Within DFT-PBE, CrV₃N₄ [P6̄m2, hexagonal] is found to have a net magnetic moment μ of 0.0 Bohr magnetons per atom. KAlSiO₄ [I4̄, tetragonal] was studied in DFT (r2SCAN), where its net magnetic moment μ equals 0.0 Bohr magnetons per atom. KFe(CN)₂ [Cm, monoclinic] was studied in DFT (r2SCAN) (remark: the magnetic order is undecided), where its net magnetic moment μ equals 0.5 Bohr magnetons per atom. NpTc₃C [Pm3̄m, cubic] was studied in DFT (r2SCAN), where its net magnetic moment μ equals 0.2 Bohr magnetons per atom.